Simulation summary

At the r2SCAN+U level, SrMn3O4 (R-3m) shows a formation energy of -2.16 eV/atom.